Compound & Space group & Theory & Result \\
\hline
monoclinic Ba$_{2}$CPNI$_{2}$ & #8 & DFT-PBEsol & unit cell volume 460.2 Å³; number of formula units Z 2 \\
rhombohedral ordered Hg$_{0.5}$Zn$_{0.5}$Se$_{0.5}$Te$_{0.5}$ & #160 & DFT-PBEsol & unit cell volume (hexagonal axes, 12 atoms) 339.0 Å³ \\
rhombohedral TiSiC$_{2}$ & #160 & SevenNet-0 (machine-learned potential) & unit cell volume (hexagonal axes, 48 atoms) 563.4 Å³ \\
trigonal Hf$_{4}$In$_{2}$CO & #164 & r²SCAN+SOC & unit cell volume 136.9 Å³; number of atoms in the cell 8 \\